Calculated properties

[DFT-PBEsol] TaRuN (space group P4/nmm): conventional cell volume = 70.73 Å³, number of formula units Z = 2
[DFT-r2SCAN] InGaSe3 (space group #9): conventional cell volume = 554.8 Å³, number of formula units Z = 4
[DFT-r2SCAN] Nb2TaTiSi2 (space group #71): conventional cell volume = 193.8 Å³, number of formula units Z = 2
[DFT-PBEsol] NiCu2 (space group #164): conventional cell volume = 32.76 Å³, number of formula units Z = 1, volume per atom = 10.92 Å³
[DFT-HSE06] Pb2TiReO6 (space group #12): conventional cell volume = 247.8 Å³, number of atoms in the cell = 20
[DFT-PBEsol] BeZnSeTe (space group #160): conventional cell volume (hexagonal axes) = 536.3 Å³, number of atoms in the cell = 24
[r2SCAN+U+rVV10] CuSn(NH3)2(OH)6 (space group #2): conventional cell volume (22 atoms) = 165.9 Å³, volume per atom = 7.540 Å³
[DFT-HSE06] Sr2CuZn (space group R3m): conventional cell volume (hexagonal axes, 12 atoms) = 407.9 Å³, volume per atom = 33.99 Å³
[DFT-PBE] GeSi3O8 (space group #143): conventional cell volume = 199.3 Å³, number of formula units Z = 1
[r2SCAN+D3(BJ)] Zn2STe (space group #160): conventional cell volume (hexagonal axes) = 564.5 Å³, number of formula units Z = 6
[r2SCAN+rVV10] lithiophilite (LiMnPO4): conventional cell volume (Z = 4) = 296.0 Å³
[r2SCAN+rVV10] Ba7BiSe5 (space group #63): conventional cell volume (Z = 4) = 2020 Å³
[r2SCAN+D4] ThO2 (space group #225): conventional cell volume (12 atoms) = 174.7 Å³
[MACE-MPA-0 (machine-learned potential)] CoNi2Pd2 (space group #139): conventional cell volume (Z = 2) = 129.0 Å³
[DFT (LDA)] SnSiGe2 (space group P3m1): conventional cell volume = 294.2 Å³, number of formula units Z = 3, volume per atom = 24.52 Å³
[DFT-r2SCAN] Ba5BeTa24O66 (space group #1): conventional cell volume (96 atoms) = 1284 Å³, volume per atom = 13.38 Å³
[DFT-r2SCAN] Al2TeO6 (space group P-31m): conventional cell volume (Z = 1) = 83.02 Å³
[DFT-HSE06] BaSr3Cu12O16 (space group #71): conventional cell volume = 885.8 Å³, number of formula units Z = 2
[HSE06+D3] Ca2CuO3 (space group #71): conventional cell volume = 144.0 Å³, number of atoms in the cell = 12
[PET-OMat-S (machine-learned potential)] Sn2SSe (space group #166): conventional cell volume (hexagonal axes) = 316.4 Å³, number of formula units Z = 3
[PBE+U] Gd2Pd3Si5 (space group Ibam): conventional cell volume (40 atoms) = 693.6 Å³
[PET-OMat-S (machine-learned potential)] BaPtAuBiSb (space group P21/m): conventional cell volume (Z = 2) = 271.0 Å³
[r2SCAN+SOC] Ca2La2Zn (space group #63): conventional cell volume (Z = 4) = 680.8 Å³, volume per atom = 34.04 Å³
[PET-OMat-S (machine-learned potential)] ZrO2 (space group #152): conventional cell volume = 230.9 Å³, number of formula units Z = 3, volume per atom = 25.65 Å³